First-principles data

TaSn2PtSe8 (P3m1) by HSE06 → calculated band gap 0.00 eV
HgZn3S2Te2 (R3m) by AK13 → calculated band gap 0.49 eV
FeNi2Pt (P4/mmm) by HSE06 → calculated band gap 0.00 eV
ordered InSb0.25As0.75 (Pmn2_1) by HSE06 → calculated band gap 0.31 eV
Rh3PtGa2 (P2/m), +1% biaxial strain in the (001) plane by HISS → calculated band gap 0.00 eV
Ti2Ge3Si (Pmma) by r²SCAN → calculated band gap 0.00 eV
NaCu2InTiSe4 (P-42m), on the lattice of Cu2AgInTiSe4 by HSE06 → calculated band gap 1.99 eV
C4H5NO4S (P-1) by r²SCAN+rVV10 → calculated band gap 3.90 eV